DFT results

Calculations on a freestanding sheet of Hf2TaSe6 in R-3, #148 (layer count 2) with r2SCAN+rVV10 yield a cleavage energy of 0.35 J/m². Calculations on YGa5Al in P4/mmm with r²SCAN yield a resistivity times mean free path along worst axis of 11.7 ×10⁻¹⁶ Ω m². Calculations on CaTa4O11 in P6322 with r²SCAN yield a strongest infrared line of 276 cm-1, a strongest infrared line's intensity of 3808 km/mol, a total infrared intensity of 26715 km/mol and a highest polar longitudinal frequency of 908 cm-1. With rVV10, we obtain for PbSnS2 in P63mc, #186 (using the CdSnS2 cell parameters) a lowest optical phonon at the zone centre (negative if imaginary) of -46.27 cm⁻¹. With r²SCAN, we obtain for PdAu2Bi in F-43m, #216 an electrons per atom (filled shells, Bi 6p) of 3.2 and a band centre from the Fermi level (filled shells, Bi 6p) of -4.33 eV. Calculations on Cs2SCl4 in I4/mmm with r2SCAN+rVV10 yield a quadrupole coupling size (S) of 82.8 MHz, a highest NQR line (S) of 41.4 MHz, a field gradient Vzz (Cl) of 20.0 ×10²¹ V/m², a field gradient's asymmetry (Cl) of 0.01, a quadrupole coupling size (Cl) of 39.5 MHz and a highest NQR line (Cl) of 19.8 MHz. With r²SCAN, we obtain for Mg3Rh2Pt in P4/mmm a permittivity at 633 nm (ε1) of -9.7 and a permittivity at 633 nm (ε2) of 15. With r²SCAN, we obtain for La3Mg3IrPt2 in P-62m, #189 a shear modulus of 25.5 GPa, a Young's modulus of 68.9 GPa, a Poisson ratio of 0.35, a density of 8.50 g/cm³, a hydrostatic bulk modulus of 76.4 GPa and a universal anisotropy index of 0.40.